Computed values

ZnIn2SiO6 in R3 was studied in PBEsol (remark: without LO-TO splitting), where its highest zone-center phonon frequency equals 687 cm⁻¹.